Calculated properties

Q: What does r2SCAN give for Nb5Sn in Cmmm, #65?
A: The net moment per formula unit is 0.00 μB.

Q: What does r2SCAN+rVV10 give for InAlO3 in P63/mmc?
A: The net moment per formula unit is 0.00 μB.

Task: estimate the r2SCAN result for WC-type ZrSe in P-6m2.
Answer: net moment per formula unit 0.00 μB

Q: What does r2SCAN+rVV10 give for Sc4TeSe2 in Cmcm, #63?
A: The net moment per formula unit is 0.00 μB.

Task: estimate the r2SCAN result for Th2Pd3Ge4 in Amm2, #38.
Answer: net moment per formula unit 0.00 μB

Q: What does r2SCAN give for Rb2K4Kr3Te3 in I4/mmm, #139?
A: The net moment per formula unit is 0.00 μB.

Q: What does HSE06 give for ZnO in R-3, #148?
A: The net moment per formula unit is 0.00 μB.

Task: estimate the r2SCAN result for Li2NbH6 in P-62m, #189.
Answer: net moment per formula unit 0.00 μB

Task: estimate the SOGGA result for ZrFeH in Pmma, #51 (remark: another spin order may be lower).
Answer: net moment per formula unit 0.96 μB

Q: What does r2SCAN give for Ta2N in P-31m, #162?
A: The net moment per formula unit is 0.00 μB.

Task: estimate the r2SCAN result for Mg4NiPb in P4/nbm, #125.
Answer: net moment per formula unit 0.00 μB

Task: estimate the HISS result for Y5Ru2O12 in C2/m, #12 (remark: other calculations of this phase find no net moment).
Answer: net moment per formula unit 5.00 μB